First-principles data

1. As4Mn5 (space group Cmc21): r2SCAN mean Bader basin volume (Mn) 12.2 Å³, mean Bader basin volume (As) 23.6 Å³
2. Ba3Bi7Pd2 (space group Cmmm): r²SCAN+rVV10 interband ε2 (3 eV) 9.2, interband ε2 (5 eV) 6.2
3. F-43m AlP (110) on top of I-42d ZnSnP2 (110), coincidence cell 4: HSE06 (remark: this method missed its lab check) valence offset (film less substrate) -0.82 eV, conduction offset (film less substrate) -0.28 eV
4. Rh4Si2Y (space group Pnma): PBEsol superconducting temperature at other mu star (0.10) 0.00 K, superconducting temperature at other mu star (0.16) 0.00 K
5. AuCaZn3 (space group C2/c), neutral Ca monovacancy, 30 atoms/cell: r²SCAN+SOC density of states within about 0.4 eV of the Fermi level 0.388 states/eV per atom
6. BiCl6Cu2Rb (space group R-3): r²SCAN shifted to the HSE06 gap+SOC refractive index at long wavelengths 1.92, electronic permittivity 3.68, refractive index at 589 nm 2.08, birefringence at long wavelengths 0.188, birefringence at 589 nm 0.290, onset of direct absorption at 1 per μm 2.70 eV
7. Al2CoIr2MnZr2 (space group P-4m2): r2SCAN mean Bader charge (Zr) 1.57 e, mean Bader charge (Mn) 0.09 e, mean Bader charge (Co) -0.52 e, mean Bader charge (Ir) -2.88 e, mean Bader charge (Al) 1.52 e
8. c-BP, under +3% shear between [110] and [001]: r²SCAN+D4 energy relative to the unstrained cell 6.557 meV/atom, shear stress 6.088 GPa
9. Ag5In2Mg2 (space group Amm2): r2SCAN permittivity at 633 nm (ε1) -18, permittivity at 633 nm (ε2) 31
10. C8H12ClCu (space group P-1): r²SCAN+rVV10 elastic constant (C45) -0.9 GPa, elastic constant (C46) -0.5 GPa, elastic constant (C56) -1.5 GPa
11. CeRu2Si2 (space group I4/mmm): r2SCAN formation energy -0.94 eV/atom
12. Bi2LaY (space group R-3m): r²SCAN+rVV10 volume 33.7 Å³/atom